Calculated properties

antiperovskite La3CSn by DFT (LDA) → volume of the conventional unit cell (5 atoms) 135.6 Å³, volume per atom 27.12 Å³
monoclinic YMnSnO (space group No. 11) by DFT-r2SCAN → volume of the unit cell 158.2 Å³, number of formula units Z 2
orthorhombic SrNiAl4 (space group No. 51) by DFT-r2SCAN → cell volume V (Z = 2) 228.7 Å³, volume per atom 19.06 Å³
Mg2CdHg2Te5 (space group C222) by r2SCAN+D4 → unit-cell volume (40 atoms) 1372 Å³
triclinic C22H26CdCl2N6O12 (space group No. 2) by r2SCAN+rVV10 → volume of the unit cell (Z = 1) 652.0 Å³
rhombohedral SrCdNBr (space group No. 166) by DFT (LDA) → cell volume (hexagonal axes, Z = 6) 475.6 Å³
Zr3AlN (space group Cmcm) by MACE-MPA-0 (machine-learned potential) → unit-cell volume (20 atoms) 346.1 Å³
ScAu2Al (space group Fm-3m) by DFT-r2SCAN → cell volume 280.9 Å³, number of formula units Z 4